DFT results

DFT (r2SCAN) gives the (0001) hexagonal Gd₂O₃ surface (No. 164) (film 17.5 angstroms in thickness) an E_vac − E_CBM of 1.88 eV. In experiments on Gd2O3 (Ia-3), the surface electron affinity is 2.5 eV.

r2SCAN+D3(BJ) predicts that the (101̄0) MgZn₂O₃ surface (No. 164) (film 5.2 angstroms in thickness) has an E_vac − E_CBM of 4.78 eV.

DFT (r2SCAN) gives the (102) DyBi₂O₄Br surface (No. 123) (O-terminated, with O and Bi beneath, from the bulk band edges) (remark: 4f levels left out) an E_vac − E_CBM of 4.15 eV.

DFT (PBEsol) predicts that the (100) surface of YBiV2O8 (I-4m2) (7.2 Å film) has an E_vac − E_CBM of 4.15 eV.

DFT (r2SCAN) predicts that the (010) RbCo₃O₆ surface (No. 12) (film 8.4 angstroms in thickness) has an E_vac − E_CBM of 5.41 eV.

hybrid DFT (HSE06) predicts that the (100) PdSeO₃ surface (No. 11) (Se-terminated, with 3 O beneath, from the bulk band edges) has an E_vac − E_CBM of 2.72 eV.

DFT (PBEsol) predicts that the (100) surface of Pb2SeTe (Pmn21) (11.1 Å film) has an E_vac − E_CBM of 4.12 eV.

PBEsol+SOC predicts that the (001) CsVSe₂ surface (No. 15) (film 5.3 angstroms in thickness) has an E_vac − E_CBM of 3.51 eV.

DFT (r2SCAN) gives the (001) Sr₃In₂O₆ surface (No. 139) (O-terminated, with Sr beneath, from the bulk band edges) an E_vac − E_CBM of 3.16 eV.

HSE06+D3 gives an isolated sheet of Tl₂O₂ClBr (No. 25) (3-layer) (remark: doubtful) an E_vac − E_CBM of 6.86 eV.

hybrid DFT (HSE06) gives the (110) surface of GaCrNbO6 (P42nm) (ending in 3 O over Ga2Cr2Nb2O6, from the bulk band edges) an E_vac − E_CBM of 5.79 eV.

DFT (r2SCAN) predicts that the (110) Cu₂ZnSiTe₃S surface (No. 8) (terminated by half a plane of Zn, with Te beneath, from the bulk band edges) has an E_vac − E_CBM of 4.26 eV.

DFT (PBEsol) gives the (010) surface of CdZn4Se4Te (Imm2) (4.1 Å film) an E_vac − E_CBM of 3.46 eV.

r2SCAN+rVV10 predicts that the (010) CuC₂N₃ surface (No. 63) (N-terminated, with 2 C beneath, from the bulk band edges) has an E_vac − E_CBM of 3.71 eV.

hybrid DFT (HSE06) gives the (01-12) surface of GaAl7O12 (R-3) (ending in half a plane of O over 4 O and GaAl3, from the bulk band edges) an E_vac − E_CBM of 2.29 eV.

DFT (r2SCAN) gives the (001) BaUO₄ surface (No. 57) (O-terminated, with UO beneath, from the bulk band edges) an E_vac − E_CBM of 3.30 eV.

rVV10 gives an isolated sheet of CrI₃ (No. 148) (2-layer) an E_vac − E_CBM of 4.68 eV.

hybrid DFT (HSE06) gives the (011) CsGdSiS₄ surface (No. 19) (terminated by half a plane of S, with half a plane of Gd, S, Si, half a plane of S and S beneath, from the bulk band edges) an E_vac − E_CBM of 2.54 eV.

hybrid DFT (HSE06) gives the (100) surface of CdHg2ZnS4 (I-42m) (14.3 Å film) an E_vac − E_CBM of 5.42 eV.

DFT (r2SCAN) gives the (110) HgWO₄ surface (No. 15) (terminated by half a plane of Hg, with O beneath, from the bulk band edges) an E_vac − E_CBM of 4.62 eV.

r2SCAN+rVV10 gives the (11̄2) ordered GeSe₀.₇₅S₀.₂₅ surface (No. 2) (SeS-terminated, with 2 Se and 4 Ge beneath, from the bulk band edges) an E_vac − E_CBM of 4.23 eV.

r2SCAN+U gives the (110) Na₂CuCrF₇ surface (No. 62) (terminated by half a plane of F, with F, F, 2 F, 2 F, Na₄Cu₂Cr₂, 2 F, 2 F, F, F and 2 F beneath, from the bulk band edges) an E_vac − E_CBM of 5.53 eV.

hybrid DFT (HSE06) gives the (111) surface of Li2PtH6 (Fm-3m) (7.6 Å film) an E_vac − E_CBM of 2.43 eV.

hybrid DFT (HSE06) gives the (001) surface of SeS (P1) (ending in half a plane of Se over Se, S and Se, from the bulk band edges) an E_vac − E_CBM of 3.39 eV.

hybrid DFT (HSE06) predicts that the (201) Sr₃ZnO₄ surface (No. 65) (O-terminated, with Sr₃ZnO₂ beneath, from the bulk band edges) has an E_vac − E_CBM of 1.62 eV.

hybrid DFT (HSE06) predicts that the (001) surface of NdP3O9 (C2221) (ending in half a plane of O over O and PO3, from the bulk band edges) (remark: 4f levels left out) has an E_vac − E_CBM of 1.06 eV.

hybrid DFT (HSE06) predicts that the (100) PrSiP₃ surface (No. 33) (terminated by 2 P, with Si beneath, from the bulk band edges) (remark: 4f levels left out) has an E_vac − E_CBM of 4.04 eV.

hybrid DFT (HSE06) predicts that the (110) Bi₂Ge₂O₇ surface (No. 12) (O-terminated, with O and Bi beneath, from the bulk band edges) has an E_vac − E_CBM of 3.77 eV.

rev-vdW-DF2 predicts that the (112̄0) Li₂TiN₂ surface (No. 164) (film 6.1 angstroms in thickness) has an E_vac − E_CBM of 2.35 eV.

DFT (r2SCAN) gives the (010) Sr₂AgAuO₄ surface (No. 12) (terminated by half a plane of Sr, with O beneath, from the bulk band edges) an E_vac − E_CBM of 0.79 eV.

DFT (r2SCAN) predicts that the (101̄1) 2H-YCuO₂ surface (terminated by half a plane of Y, with O beneath, from the bulk band edges) has an E_vac − E_CBM of 0.38 eV.

rVV10 gives an isolated sheet of ScTaO₄ (No. 10) (layer number N = 1) an E_vac − E_CBM of 4.68 eV.